formula  symmetry  case  method  remark  result
AgCuSb2Se4  C2  -  r2SCAN+rVV10  -  absorptive part of the interband relative permittivity at 3 eV 16; absorptive part of the interband relative permittivity at 5 eV 8.3
Pd6FeAl2  Fmmm  -  DFT (PBEsol)  -  mean density of states in a window of roughly ±0.2 eV centred on EF 0.674 states/eV per atom; spin polarisation of the electronic states near the Fermi level -50.52 %; largest single-site spin moment (m_max) 3.088 μB
Pd5Pt  Cmmm  -  r2SCAN meta-GGA  -  single-crystal elastic constant C11 241 GPa; single-crystal elastic constant C12 169 GPa; single-crystal elastic constant C13 176 GPa; single-crystal elastic constant C22 241 GPa; single-crystal elastic constant C23 172 GPa; single-crystal elastic constant C33 244 GPa
Zr2I5Cl  Amm2  -  HSE06 hybrid DFT  -  computed energy gap 0.7 eV
Cu2Cd0.25Mn0.75GeS4  Pmn21  statistically disordered mixed crystal  r2SCAN meta-GGA  -  volume 19 Å3/atom
Y3Ag2Ga  P4/mmm  -  r2SCAN meta-GGA  -  electron occupation of the 4p subshell per gallium atom 2.4; mean energy of the filled gallium 4p states measured from the Fermi level -1.98 eV
TlCuHfS3  Cmcm  (010) surface  r2SCAN meta-GGA  -  surface ionization potential 3.9 eV
Mg2RuGa  Imm2  -  r2SCAN meta-GGA  -  formation enthalpy -0.2 eV per atom
La4Ti3O12 (0001) [R-3] covered by Ag (111) [Fm-3m]  -  -  r2SCAN+rVV10  this method failed a lab check: work of separation  W_sep 0.768 J m⁻²
Y6In2O  Fm-3m  -  MACE-MPA-0 (machine-learned potential)  -  minimum optical phonon frequency ω_min at the Γ point (imaginary modes negative) 49.44 cm⁻¹
K2NpPuTe4  P2/m  -  r2SCAN+rVV10 shifted to the HSE06 gap  -  refractive index in the long-wavelength limit 2.52; optical dielectric constant 6.37; n at 589 nm 2.53; Δn (long-wavelength limit) 0.325; optical anisotropy Δn (589 nm) 1.146; direct-transition absorption onset at α = 1 × 10⁴ cm⁻¹ 1.74 eV
NiCuAl3  Cmcm  -  r2SCAN meta-GGA  -  net spin moment 0.0 μ_B/atom
ordered LaI2.5Cl0.5  Pm  -  r2SCAN+rVV10  -  volume 38 Å3/atom
W2Ru5Co  Amm2  -  HSE06 hybrid DFT  -  minimum optical phonon frequency ω_min at the Γ point (imaginary modes negative) 101.5 cm⁻¹
Au2SeCl6  C2/c  -  r2SCAN+rVV10  -  principal EFG component Vzz at the Se site -8.34 ×10²¹ V/m²; Se-site field-gradient asymmetry parameter 0.47
Ba2Sr2HfZr3O12  Pc  -  r2SCAN meta-GGA  -  volume 14 Å3/atom